[r2SCAN+rVV10 with HSE06 band edges] tetragonal As₄GeHg₂Si [I4̄, tetragonal], O_As, defect formation energy minimized over growth conditions: midgap formation energy = 2.32 eV
[r2SCAN] Zn7Se5Te2 [R3m]: lattice parameter a = 4.101 Å, length of lattice vector c = 70.25 Å, crystallographic density Dx = 5.393 g/cc, mean nearest-neighbor separation = 2.475 Å
[r2SCAN+D3(BJ)] monoclinic Mo₅S₆Se₄ [Cm, monoclinic], freestanding sheet, 2-layer slab: mean nearest-neighbor separation = 2.430 Å, height difference Δz between the highest and lowest atoms = 9.860 Å, average layer-to-layer distance = 6.341 Å
[HSE06] C16H12CdN10S2 [P-1], (010) surface, ending in N over C and S, from the bulk band edges: VBM depth below vacuum = 7.54 eV
[r2SCAN shifted to the HSE06 gap] arsenopyrite-type AsFeTe: computed absorption onset relative to the band gap = 0.17 eV, direct absorption onset at α = 10 μm⁻¹ = 1.86 eV, α_dir(589 nm) = 16 per μm, ideal solar cell efficiency η (thickness L = 0.5 μm, direct absorption) = 26.5 %
[r2SCAN+rVV10] Tl3La2NpTe6 [C2/m]: net spin moment = 0.00 μ_B/atom
[HSE06] rhombohedral Ba₂O₆PoSr [R3̄, rhombohedral]: computed band gap = 3.48 eV
[SCAN] trigonal ScGaAl₂N₄ (scandium gallium aluminum nitride) [P3m1, trigonal]: volume = 11.6 Å³ per atom
[WC] monoclinic MgZnSnO₄ (magnesium zinc tin oxide) [Cm, monoclinic]: electron effective mass = 0.26 m_0
[r2SCAN shifted to the HSE06 gap] LiMgF3 [R3c]: direct absorption onset at α = 1 μm⁻¹ = 10.15 eV, computed absorption onset relative to the band gap = 0.03 eV, direct absorption onset at α = 10 μm⁻¹ = 10.51 eV, α_dir(589 nm) = 0.00 per μm, ideal solar cell efficiency η (thickness L = 0.5 μm, direct absorption) = 0.0 %
[r2SCAN] γ0-Li₂O₄SiZn, absolute temperature 300 K: ω at 50% κph accumulation = 65 cm⁻¹, ω at 90% κph accumulation = 131 cm⁻¹
[r2SCAN+rVV10] Nb(100)/WSi₂N₄ monolayer contact (remark: the sheet didn't stay whole): unrelaxed W_sep = 1.462 J/m2, out-of-plane spacing between the 2D layer and the electrode = 2.632 Å, work function Φ of the contact = 3.646 eV, vacuum level shift on adding the 2D layer = 0.028 eV
[r2SCAN+rVV10] tetragonal CH₃O₇PrS [P4₃, tetragonal]: elastic stiffness C16 = 3.0 GPa
[TASK] trigonal S₂Se₄SiSn₂ [P3m1, trigonal], at p = 1 GPa: computed band gap = 0.93 eV
[r2SCAN] orthorhombic CSb₂Ti₄ [Pbam, orthorhombic]: plasma frequency ωp = 2.82 eV, Fermi velocity vF (rms) = 2.81 ×10⁵ m/s, figure of merit ρ0λ = 18.7 ×10⁻¹⁶ Ω m², minimum plasma frequency = 2.14 eV, ħω_p (max) = 3.58 eV, resistivity × MFP along the best axis = 11.3 ×10⁻¹⁶ Ω m²
[r2SCAN] monoclinic HN₂P [P2/c, monoclinic]: Froehlich coupling parameter of the electron polaron = 2.74, electron polaron binding energy = 232 meV, e⁻ polaron eff. mass = 2.6 m_0, average energy of the polar longitudinal-optic modes = 84 meV
[r2SCAN] monoclinic HK₃O₁₁S₃ [P2₁/c, monoclinic]: computed band gap = 6.14 eV
[r2SCAN] tetragonal RbBe₄As₃ (rubidium beryllium arsenide) [P4/mmm, tetragonal]: hole effective mass (harmonic mean over directions) = 0.281 m_0
[r2SCAN+U and HSE06] NaFe(SO4)F·2H2O [P21/m]: high-frequency dielectric constant = 2.32, ionic dielectric constant = 5.23, real part of the refractive index = 1.52, birefringence Δn = 0.039, reflectivity below the band gap = 0.043, electronic polarisability = 10.2 Å³ per formula unit
[r2SCAN] tetragonal PPd₅Sb [P4/mmm, tetragonal]: N_4d(EF) of Pd in states/(eV·Pd atom) = 0.44, N_5s(EF) of Sb in states/(eV·Sb atom) = 0.092, N_5p(EF) of Sb in states/(eV·Sb atom) = 0.82, N_3p(EF) of P in states/(eV·P atom) = 0.54
[r2SCAN+rVV10 with HSE06 band edges] Ba₂TiO₄(101̄)/Ho₂O₃(110) heterostructure (remark: 4f levels left out): barrier height for holes going from Ba₂TiO₄ to Ho₂O₃ = -0.673 eV, barrier height for electrons going from Ho₂O₃ to Ba₂TiO₄ = -0.445 eV
[r2SCAN] orthorhombic Mg-Ir compound Mg₃Ir [Pnma, orthorhombic]: imaginary dielectric function ε2 (interband only) at 0.5 eV = 63, imaginary dielectric function ε2 (interband only) at 0.75 eV = 34, imaginary dielectric function ε2 (interband only) at 1 eV = 29, imaginary dielectric function ε2 (interband only) at 1.25 eV = 25, imaginary dielectric function ε2 (interband only) at 1.5 eV = 24, imaginary dielectric function ε2 (interband only) at 2 eV = 18
[HSE06] PtNi2, (010) film, about 11 Å thick, with Fe for the outermost Ni: computed band gap = 0.00 eV
[r2SCAN] orthorhombic YIr₂GaB (yttrium iridium gallium boride) [Cmcm, orthorhombic]: N(EF) with SOC = 0.38 per eV per atom